| formula | symmetry | theory | result |
|---|---|---|---|
| rhombohedral PdIrF6 | #148 | r²SCAN | nearest-neighbour bond length d(Ir–F) 1.94 Å; nearest-neighbour bond length d(Pd–F) 2.18 Å |
| CsNa2BS3 | Pmmn | r2SCAN+rVV10 | nearest-neighbour bond length d(B–S) 1.81 Å; nearest-neighbour bond length d(Na–S) 2.74 Å; nearest-neighbour bond length d(Cs–S) 3.53 Å |
| monoclinic K3Pr2PmO6 | #12 | r²SCAN | nearest-neighbour bond length d(Pm–O) 2.40 Å; nearest-neighbour bond length d(Pr–O) 2.44 Å; nearest-neighbour bond length d(K–O) 2.82 Å |
| ZrNi2Ge3 | I4/mmm | r²SCAN | nearest-neighbour bond length d(Ni–Ge) 2.27 Å; nearest-neighbour bond length d(Zr–Ge) 2.95 Å |
| orthorhombic Nb3FeN | #63 | r²SCAN | nearest-neighbour bond length d(Nb–N) 2.17 Å; nearest-neighbour bond length d(Nb–Fe) 2.54 Å |
| Ca4Pd2AgAu | R-3m | r²SCAN | nearest-neighbour bond length d(Ca–Au) 3.05 Å; nearest-neighbour bond length d(Ca–Pd) 3.06 Å; nearest-neighbour bond length d(Ca–Ag) 3.11 Å |
| rhombohedral Y2Ga2Te | #166 | r²SCAN | shortest Ga–Ga bond length 2.50 Å; nearest-neighbour bond length d(Y–Ga) 2.96 Å; nearest-neighbour bond length d(Y–Te) 3.13 Å |
| orthorhombic Zr3CuS | #63 | r²SCAN | nearest-neighbour bond length d(Zr–S) 2.49 Å; nearest-neighbour bond length d(Zr–Cu) 2.70 Å |
| ThCoBi | F-43m | r²SCAN | nearest-neighbour bond length d(Co–Bi) 2.86 Å; nearest-neighbour bond length d(Th–Co) 2.86 Å |
| monoclinic La3FeC4 | #12 | r²SCAN | shortest C–C bond length 1.34 Å; nearest-neighbour bond length d(Fe–C) 1.82 Å; nearest-neighbour bond length d(La–C) 2.62 Å |
| hexagonal BaSr3Mn4O12 | #187 | r2SCAN+U | nearest-neighbour bond length d(Mn–O) 1.89 Å; nearest-neighbour bond length d(Sr–O) 2.74 Å; nearest-neighbour bond length d(Ba–O) 2.75 Å |
| δ-ZrH2 | Fm-3m | r²SCAN | nearest-neighbour bond length d(Zr–H) 2.08 Å |
| Pd3Au8 | C2/m | r²SCAN | shortest Au–Au bond length 2.82 Å; nearest-neighbour bond length d(Pd–Au) 2.86 Å |
| rhombohedral Li2TaNbO6 | #146 | r²SCAN | nearest-neighbour bond length d(Nb–O) 1.89 Å; nearest-neighbour bond length d(Ta–O) 1.90 Å; nearest-neighbour bond length d(Li–O) 2.03 Å |
| NdRuSi2 | P21/m | r²SCAN | nearest-neighbour bond length d(Ru–Si) 2.36 Å; nearest-neighbour bond length d(Nd–Si) 2.99 Å |
| RbHoCdBr6 | P-31c | r2SCAN+rVV10 | nearest-neighbour bond length d(Cd–Br) 2.78 Å; nearest-neighbour bond length d(Ho–Br) 2.78 Å; nearest-neighbour bond length d(Rb–Br) 3.36 Å |